Formula & Space group & Functional & Remark & Result \\
\hline
In3GaP3As & Pmm2 & PET-MAD-S 1.6 (machine-learned potential) & - & unit cell volume (8 atoms) 198.9 Å³ \\
C22H17N & C2, #5 & HSE06+D3 & - & unit cell volume (Z = 2) 764.9 Å³ \\
alpha-Ge & - & r²SCAN & - & unit cell volume 183.0 Å³; number of atoms in the cell 8 \\
Ga3P2Sb & Cm, #8 & r²SCAN & - & unit cell volume 549.9 Å³; number of atoms in the cell 24 \\
FePtNi2 & P2/m, #10 & SevenNet-0 (machine-learned potential) & - & unit cell volume 49.72 Å³; number of formula units Z 1; volume per atom 12.43 Å³ \\
PdCuAsSe & P4/nmm, #129 & LDA & - & unit cell volume (8 atoms) 167.9 Å³ \\
BiSc2Se5 & P-1 & r2SCAN+rVV10 & - & unit cell volume 831.4 Å³; number of atoms in the cell 32; volume per atom 25.98 Å³ \\
Cu3In2AlO6 & C2/m, #12 & MACE-MPA-0+D3(BJ) (machine-learned potential) & - & unit cell volume 304.2 Å³; number of atoms in the cell 24; volume per atom 12.67 Å³ \\
Sn2GeSe6 & P-3m1 & vdW-DF3-opt1 & - & unit cell volume 219.7 Å³; number of atoms in the cell 9 \\
AgInTe2 & I-42d & PET-OMat-S (machine-learned potential) & - & unit cell volume (Z = 4) 561.3 Å³; volume per atom 35.08 Å³ \\
Ba2IrNiO6 & Fm-3m & HSE06 & - & unit cell volume 518.7 Å³; number of formula units Z 4 \\
Ag3Au3H4F2 & Cm, #8 & r²SCAN & - & unit cell volume (Z = 2) 331.9 Å³ \\
HgZnSSe & P63mc, #186 & HSE06 & - & unit cell volume 196.1 Å³; number of formula units Z 2 \\
CsMn2P2 & I4/mmm, #139 & PBE & - & unit cell volume 215.9 Å³; number of atoms in the cell 10 \\
NiCuAl3 & Cmcm, #63 & r²SCAN & - & unit cell volume (20 atoms) 280.8 Å³ \\
CeFe4Al8 & I4/mmm, #139 & r²SCAN & - & unit cell volume 385.8 Å³; number of atoms in the cell 26; volume per atom 14.84 Å³ \\
Y3C2 & P-3m1, #164 & r2SCAN+rVV10 & - & unit cell volume 105.0 Å³; number of atoms in the cell 5; volume per atom 21.00 Å³ \\
HfZr4CN4 & R3m & PBE & - & unit cell volume (hexagonal axes) 367.3 Å³; number of atoms in the cell 30 \\
PaOSBr & R3m, #160 & r2SCAN+rVV10 & - & unit cell volume (hexagonal axes) 261.8 Å³; number of atoms in the cell 12; volume per atom 21.82 Å³ \\
Zr2Pt2Se7Te & P3m1 & rVV10 & - & unit cell volume 296.5 Å³; number of formula units Z 1; volume per atom 24.71 Å³ \\
NbTcP2 & P-6m2 & r²SCAN & - & unit cell volume 59.32 Å³; number of atoms in the cell 4 \\
AsFe2SbO6 & R3m, #160 & MACE-MPA-0 (machine-learned potential) & not the ground state & unit cell volume (hexagonal axes, 30 atoms) 421.8 Å³ \\
cubic SrF2 & - & PBE & - & unit cell volume (12 atoms) 204.6 Å³; volume per atom 17.05 Å³ \\
Cd3Sn3BiAs2Sb3 & Cm, #8 & PET-OMAD-S (machine-learned potential) & - & unit cell volume (Z = 2) 775.8 Å³ \\